Calculations on tetragonal Ba2Sc2Sn2O (I4/mmm) with GGA-PBEsol yield a Hill shear modulus of 28.92 GPa, a Young's modulus (Voigt–Reuss–Hill average) of 70.81 GPa, a C11 of 89.57 GPa, a C12 of 42.92 GPa, a C13 of 19.25 GPa and a C33 of 59.63 GPa.
Calculations on monoclinic BaCaAu (P21/c) with r2SCAN meta-GGA yield an avg. Bader vol. (Ba) of 36.4 Å3, an avg. Bader vol. (Ca) of 23.2 Å3 and an avg. Bader vol. (Au) of 57.7 Å3.
Calculations on trigonal Y3Sb2S (P-3m1) with MACE-MPA-0 (machine-learned potential) yield a V/N of 27.0 A^3/atom.
With r2SCAN meta-GGA, we obtain for rhombohedral Sc2MgPd4Al (R-3m) a V/N of 16.4 A^3/atom.
With GGA-PBEsol, we obtain for tetragonal ZrRu4Ga3 (P4/mmm) a bulk modulus of 219 GPa.
Calculations on strontium replacing hafnium next to carbon replacing oxygen (SrHf–CO) in monoclinic hafnium oxide with HSE06 hybrid DFT (remark: the host may rearrange around C_O–Sr_Hf(+1)) yield a total magnetic moment in charge state +1 of 1 μB.
With r2SCAN meta-GGA, we obtain for monoclinic CsK3Cd2Sn2 (Pm) a ΔE_hull of 12 meV/atom, a cohesive energy of the solid of 1.77 eV atom⁻¹, a ρ of 3.67 g/cm^3 and a SOC-corrected formation energy of -0.284 eV atom⁻¹.
Calculations on LiNd2HO3 (Immm) (at 300 K) with r2SCAN meta-GGA yield a median group velocity vg of the heat carriers of 3.4 km s⁻¹.